Mo2SSe2Te (space group Pm) | PET-OMat-S+D3(BJ) (machine-learned potential) | volume of the unit cell 243.2 Å³ | number of formula units Z 2
triclinic V3TeBr4Cl3 (space group P1, triclinic) | r²SCAN+U+rVV10 | volume of the unit cell 284.7 Å³ | number of formula units Z 1
rhombohedral Bi2SeTe2 (space group R-3m, rhombohedral) | LDA | volume of the unit cell (hexagonal axes, 15 atoms) 470.2 Å³ | volume per atom 31.35 Å³
cubic CaAg3PS (space group F-43m, cubic) | r²SCAN+rVV10 | volume of the unit cell (Z = 16) 1897 Å³
monoclinic Ga2AsSb (space group Cm, monoclinic) | LDA | volume of the unit cell 398.4 Å³ | number of formula units Z 4
hexagonal SiO2 (silica) (space group P6_322, hexagonal) | BLYP | volume of the unit cell 200.2 Å³ | number of atoms in the cell 12
tetragonal Fe-Pd-Ni compound Fe2PdNi (space group P4/mmm, tetragonal) | EAM (force field) (remark: doubtful: it relaxed to a cell whose proportions differ from the given one's by over 8%) | volume of the unit cell (Z = 3) 148.0 Å³
hexagonal zirconium bismuth antimonide Zr6Bi2Sb (space group P-62m, hexagonal) | r2SCAN | volume of the unit cell (Z = 1) 212.4 Å³
CaB6 (space group Pm-3m) | HSE06 | volume of the unit cell 70.70 Å³ | number of atoms in the cell 7
triclinic In2Si2S3O3 (space group P1, triclinic) | PET-MAD-S 1.6 (machine-learned potential) | volume of the unit cell (Z = 1) 171.2 Å³
tetragonal ordered Mg0.25Hg0.75Se0.25Te0.75 (space group P4/mmm, tetragonal) | PBEsol | volume of the unit cell 207.1 Å³ | number of atoms in the cell 8
KBSe3 (space group Cc) | r²SCAN+rVV10 | volume of the unit cell (Z = 4) 498.6 Å³